HfTi₂C₂(011̄8) (space group #166)
functional: r2SCAN
specific surface energy: 1.95 J m-2

CeRuAsO (space group #129)
functional: MACE-MPA-0 (machine-learned potential)
atomic volume: 16.8 Å^3/atom